{"compound": "I41/amd TiO2(112) on I4/mcm AgAuF4(100)", "method": "r2SCAN+rVV10 with HSE06 band edges", "valence offset (film less substrate) [eV]": -0.0349, "conduction offset (film less substrate) [eV]": 1.26}
{"compound": "P-3m1 MgBr2(0001) on I-42d ZnCN2(110)", "method": "r2SCAN+rVV10 with HSE06 band edges", "valence offset (film less substrate) [eV]": -0.766, "conduction offset (film less substrate) [eV]": -0.227}
{"compound": "K2S(111) (Fm-3m)/BaS(100) (Fm-3m)", "method": "r2SCAN+rVV10 with HSE06 band edges", "valence offset (film less substrate) [eV]": 0.0520, "conduction offset (film less substrate) [eV]": 0.342}
{"compound": "ZnS(110) (F-43m)/Y6WO12(01-12) (R-3)", "method": "r2SCAN+rVV10 with HSE06 band edges", "valence offset (film less substrate) [eV]": 1.68, "conduction offset (film less substrate) [eV]": 0.665}
{"compound": "CdSnP2(100) (I-42d)/CdS(100) (F-43m), coincidence cell 2", "method": "r2SCAN+rVV10", "remark": "not checked against measurements", "valence offset (film less substrate) [eV]": 1.21, "conduction offset (film less substrate) [eV]": 0.53}
{"compound": "CdSnP2(110) (I-42d)/CuAlTe2(110) (I-42d)", "method": "r2SCAN+rVV10 with HSE06 band edges", "remark": "not checked against measurements", "valence offset (film less substrate) [eV]": -0.26, "conduction offset (film less substrate) [eV]": -1.17}
{"compound": "SrWO4(001) (I4_1/a)/Ge(100) (Fd-3m)", "method": "r2SCAN+rVV10 with HSE06 band edges", "valence offset (film less substrate) [eV]": -5.32, "conduction offset (film less substrate) [eV]": -0.0379}
{"compound": "Cu2HgSiSe4(010) (Pmn2_1)/YF3(101) (Pnma)", "method": "r2SCAN+rVV10 with HSE06 band edges", "valence offset (film less substrate) [eV]": 5.25, "conduction offset (film less substrate) [eV]": -4.03}
{"compound": "Rb2P3(111) (Fmmm)/RuSe2(100) (Pa-3)", "method": "r2SCAN+rVV10 with HSE06 band edges", "valence offset (film less substrate) [eV]": 1.19, "conduction offset (film less substrate) [eV]": 1.32}
{"compound": "Na2S(111) (Fm-3m)/BN(0001) (P6_3/mmc)", "method": "r2SCAN+rVV10 with HSE06 band edges", "valence offset (film less substrate) [eV]": 2.03, "conduction offset (film less substrate) [eV]": 0.101}
{"compound": "CdS(11-20) (P6_3mc)/ScAuSn(110) (F-43m)", "method": "r2SCAN+rVV10 with HSE06 band edges", "valence offset (film less substrate) [eV]": -1.90, "conduction offset (film less substrate) [eV]": 0.14}
{"compound": "GaF3(10-14) (R-3c)/Sr3SiO(100) (Pnma)", "method": "r2SCAN+rVV10 with HSE06 band edges", "valence offset (film less substrate) [eV]": -7.87, "conduction offset (film less substrate) [eV]": -0.790}